Calculated properties

Calculations on CsCl-type MgAg with GGA-PBEsol yield a unit cell volume (2 atoms) of 35.39 Å³.
Calculations on LaAg5Se4 [C2/m] with r2SCAN meta-GGA yield a unit cell volume (20 atoms) of 491.5 Å³.
With GGA-PBE, we obtain for InAlN2 [R-3m] a unit cell volume (hexagonal axes) of 128.6 Å³ and a number of formula units Z of 3.
With r2SCAN meta-GGA, we obtain for τ-boride Ti<sub>3</sub>Co<sub>20</sub>B<sub>6</sub> a unit cell volume (Z = 4) of 1144 Å³.
Calculations on orthorhombic Ca<sub>2</sub>SiTe<sub>4</sub> [Cmmm] with mBEEF yield a unit cell volume of 489.2 Å³ and a number of formula units Z of 2.
Calculations on MgSiAs2 [Pna21] with r2SCAN meta-GGA yield a unit cell volume (Z = 4) of 376.0 Å³ and a volume per atom of 23.50 Å³.
With PET-OMAD-S (machine-learned potential), we obtain for 3C-GeC a unit cell volume (8 atoms) of 95.09 Å³.
With r2SCAN meta-GGA, we obtain for monoclinic Sr<sub>2</sub>InF<sub>7</sub> [P2<sub>1</sub>/c] a unit cell volume of 557.2 Å³ and a number of formula units Z of 4.